crystal; space group; method; result
rhombohedral NbW3S8; R-3m; BEEF-vdW; "unit cell volume (hexagonal axes) 717.1 Å³; number of formula units Z 3"
orthorhombic Y6Co2In; Immm; r²SCAN; "unit cell volume 929.9 Å³; number of formula units Z 4"